cubic Rb3AuO (110) on top of trigonal MgCl2 (0001)
functional: r2SCAN+rVV10
work of separation W_sep: 0.137 J m⁻²
shortest nearest-neighbour distance across the interface: 3.34 angstrom
interfacial dipole: -0.613 eV

BaO8TiV2 [P-3m1, no. 164], holes
functional: HSE06 with spin–orbit coupling
maximum PF/τ at 300 K: 8.2 ×10¹⁰ W/(m K² s)
maximum PF/τ at 600 K: 17 ×10¹⁰ W/(m K² s)
maximum PF/τ at 900 K: 28 ×10¹⁰ W/(m K² s)

EuIrP [P213, no. 198]
functional: DFT (r2SCAN)
average atomic basin volume of europium from Bader analysis: 19.3 Å³
average atomic basin volume of iridium from Bader analysis: 24.1 Å³
average atomic basin volume of phosphorus from Bader analysis: 17.7 Å³

Al3MgRh4 [P4/mmm, no. 123], neutral point defect Rh_Al (site 2 of 3), vs. pure elements, 32 atoms/cell
functional: DFT (PBEsol)
formation energy: 3.36 eV

cubic ScAuSn (110) on top of cubic GaAs (110)
functional: r2SCAN+rVV10
work of separation W_sep: 1.40 J m⁻²
shortest nearest-neighbour distance across the interface: 2.58 angstrom
interfacial dipole: -0.207 eV

La2O9Sc2Y2 [Cm, no. 8], neutral point defect Sc_Y (7-fold site), vs. pure elements, 30 atoms/cell
functional: DFT (PBEsol)
remark: doubtful: a reported test of magnetic order or of stability may not show what is said of it
formation energy: -0.20 eV

CrInO6Sb [P42nm, no. 102]
functional: r2SCAN+U
E_above_hull: 69 meV per atom
ρ_calc: 6.30 g cm⁻³
ΔEf with SOC: -1.833 eV atom⁻¹

39.7Al2O3·32.8Ta2O5·27.6HfO2 glass
functional: r2SCAN+rVV10
remark: a learned potential made the glass; this method failed its lab check; its conductivities tend to be low
diffuson thermal conductivity (Allen-Feldman) at 300 K: 0.805 W/(m·K)
heat diffusivity at 300 K: 0.339 mm²/s

Lu3ScO6 [R-3], Cl on O's site, site 18f at 0.03 0.21 0.4
functional: r2SCAN with HSE06 band edges
zero-phonon energy for hole capture at a centre of charge 0: 4.97 eV
Franck–Condon shift for hole capture at charge 0: 1.11 eV
mean phonon energy of the q → q + 1 hole-capture transition with q = 0: 51 meV
lower bound on the Huang–Rhys factor S for hole capture in charge state 0: 21.6
classical barrier for nonradiative hole capture in charge state 0: 3.34 eV
emission maximum assuming radiative hole capture by a center of charge 0: 3.86 eV

Mo6AlSi [P4/mmm]
functional: r2SCAN-L
theoretical bandgap energy: 0.00 eV

BiRhSe [P213], As on Se's site, in the growth that favours it most
functional: r2SCAN with HSE06 band edges
defect formation energy E^f for a mid-gap Fermi level: 0.55 eV

hafnon (HfO4Si), Al_Si–Vac_O center
functional: hybrid DFT (HSE06)
binding energy of the complex (Al_Si[0] + Vac_O[+2] → (Al_Si-Vac_O)[+2], positive means attraction): 1.08 eV
binding energy of the complex (Al_Si[-1] + Vac_O[+2] → (Al_Si-Vac_O)[+1], positive means attraction): 1.19 eV
binding energy of the complex (Al_Si[-1] + Vac_O[+1] → (Al_Si-Vac_O)[0], positive means attraction): 0.88 eV
binding energy of the complex (Al_Si[-1] + Vac_O[0] → (Al_Si-Vac_O)[-1], positive means attraction): -0.23 eV
binding energy of the complex (Al_Si[-1] + Vac_O[-1] → (Al_Si-Vac_O)[-2], positive means attraction): -0.70 eV
binding energy of the complex (Al_Si[-1] + Vac_O[-2] → (Al_Si-Vac_O)[-3], positive means attraction): -1.37 eV

NaAuS3 [C2/c]
functional: PET-OMat-S (machine-learned potential)
average volume per atom: 25.7 Å³ per atom

BiLaO2S [P21/m, no. 11]
functional: HSE06+BSE
n(589 nm) with excitonic effects: 2.656

Ni4Pd2Pt [R3m, no. 160], (11-20)-oriented surface, slab thickness = 4.0 Å
functional: DFT (r2SCAN)
surface energy per unit area: 2.04 J m⁻²

TaNbCo3Al3 [P4mm], -1% biaxial strain in the (001) plane
functional: MS-B86bl
average DOS within approximately ±0.2 eV of the Fermi level: 0.856 states/eV per atom
energy relative to the unstrained structure: 2.116 meV per atom
mean in-plane normal stress in the tension-positive convention: -2.522 GPa

Au5BiSr6 [Cmmm, no. 65]
functional: DFT (r2SCAN)
average net Bader charge per Sr atom: 1.37 e
average net Bader charge per Au atom: -1.33 e
average net Bader charge per Bi atom: -1.55 e

Fe2GaPt8 [C2/m, no. 12]
functional: DFT (r2SCAN)
ħω_p: 3.48 eV
square root of the mean-square Fermi velocity: 3.20 ×10⁵ m/s
ρ0λ product: 16.2 ×10⁻¹⁶ Ω m²
smallest intraband plasma frequency: 3.22 eV
Drude plasma energy (maximum over directions): 3.65 eV
electrical resistivity times electron mean free path (ρ·λ) for transport along the best axis: 13.8 ×10⁻¹⁶ Ω m²

Ca3P4Pt2 [C2/m, no. 12]
functional: DFT (r2SCAN)
elastic constant C44: 52.4 GPa
elastic constant C55: 71.0 GPa
elastic constant C66: 44.9 GPa
elastic constant C15: -21.5 GPa
elastic constant C25: -25.7 GPa
elastic constant C35: -33.0 GPa

Nb3O24Sc11 [P1, no. 1], point defect N_O, Wyckoff position 1a (0.44, 0.84, 0.76)
functional: r2SCAN with HSE06 band edges
no-phonon line energy for electron trapping by the defect in charge state 0: 3.23 eV
structural relaxation energy after a defect of charge 0 captures an electron: 1.25 eV
average phonon energy ⟨ħω⟩ for electron trapping at a defect of charge 0: 64 meV
Huang–Rhys factor S (lower bound, electron capture, q = 0): 19.4
luminescence peak if a centre of charge 0 captures an electron radiatively: 1.98 eV

Si→Al substitution at the CoSi2(001)/Si(001) interface (0.5 ML Co model), areal density 1.69 × 10¹⁴ cm⁻²
functional: hybrid DFT (HSE06)
remark: an idealized interface; the same calculation in r2SCAN failed its lab check
Schottky barrier height for electrons: 0.84 eV
valence-band Schottky barrier: 0.32 eV

Cu2ErSi2 [I4/mmm, no. 139]
functional: DFT (r2SCAN)
average interband ε₂ between 800 and 2500 nm: 21

PdPt3V2 [Cmmm, no. 65]
functional: DFT (r2SCAN)
closest V–Pt contact distance: 2.70 angstrom
closest Pd–Pt contact distance: 2.75 angstrom

BiCuOS [P4/nmm], Ni on Cu's site
functional: the study of a defect (r2SCAN, against HSE06's band edges)
defect formation energy at mid-gap under the most favorable growth conditions: 0.36 eV